| compound | symmetry | case | theory | remark | result |
|---|---|---|---|---|---|
| ZrCo4Ge6 | I-42m | - | DFT-r2SCAN | - | mean Bader charge on zirconium atoms 1.66 e; mean Bader charge on cobalt atoms -0.38 e; mean Bader charge on germanium atoms -0.03 e |
| orthorhombic CrZrB$_4$ | Pbam | - | DFT-r2SCAN | - | net magnetization 0.00 μB per atom |
| tetragonal Bi$_2$ScO$_4$Cl | P4/mmm | - | DFT-HSE06 | - | atomic volume 15.7 Å3/atom |
| BaO$_2$(001) [I4/mmm] with a Pd(100) [Fm-3m] overlayer | - | - | r2SCAN+rVV10 | this method failed a lab check: work of separation | interfacial work of separation 0.867 J m⁻² |
| monoclinic MnNaCs$_2$F$_6$ | C2/m | (001)-oriented surface, top layer a half layer of Na, then F, from the bulk band edges | DFT-HSE06 | - | surface electron affinity 1.24 eV |
| tetragonal C$_{24}$H$_{20}$BRb | I-42m | hole transport | HSE06 + spin-orbit coupling | The holes are so heavy that they may hop rather than move in bands, which the calculation assumes | 300 K Seebeck coefficient when doped to 1e+18 carriers per cubic centimeter 798 μV K⁻¹; 300 K Seebeck coefficient when doped to 1e+19 carriers per cubic centimeter 600 μV K⁻¹; 300 K Seebeck coefficient when doped to 1e+20 carriers per cubic centimeter 401 μV K⁻¹; 300 K Seebeck coefficient when doped to 1e+21 carriers per cubic centimeter 198 μV K⁻¹ |
| rhombohedral AgY$_3$Ca$_3$Te$_8$ | R-3m | - | DFT-HSE06 | - | computed minimum direct energy gap 0.64 eV; computed E$_g$ (with SOC) 0.46 eV; computed spin-orbit-corrected direct band-gap energy 0.64 eV |
| monoclinic Ni$_2$MgO$_4$ | Cm | - | r2SCAN+U | - | n-type DOS effective mass 1.0 mₑ; effective DOS N$_c$ (T = 300 K) 2.5e+19 per cm³; E(next same-spin CB) − E(lowest CB) 0.31 eV; energy separation to the opposite-spin conduction band minimum 0.32 eV; m$_h$ 1.7 mₑ; hole DOS mass m$_{dh}$ 1.2 mₑ |
| tetragonal Ir$_2$Zr$_2$Ca | I4/mmm | - | DFT-r2SCAN | - | closest Ir–Ir contact distance 2.56 Å; d$_{NN}$(Zr–Ir) 2.69 Å; d$_{NN}$(Ca–Ir) 3.44 Å |
| monoclinic Bi$_2$Ba$_2$O$_2$Se$_3$ | C2/m | temp. 300 K | r2SCAN+rVV10 | - | median group velocity of heat-carrying phonons along the direction of highest thermal conductivity 1.3 km/s; median lifetime of the phonons responsible for heat conduction along the easiest heat-flow direction 5.0 ps |
| amorphous Y55Hf20Zr20Si5 oxide | - | - | r2SCAN+rVV10 | a learned potential made the glass | glass-limit thermal conductivity at 300 K from Cahill's formula 0.94 W/m·K; Cahill-Pohl minimum thermal conductivity at high temperature 1.1 W/m·K; longitudinal acoustic velocity 5.28 km/s; transverse sound speed c$_T$ 2.72 km/s |
| Sc6SiSe5 | C2/m | - | DFT-r2SCAN | - | energy below which phonons contribute half of the electrical resistivity at 77 K 17 meV |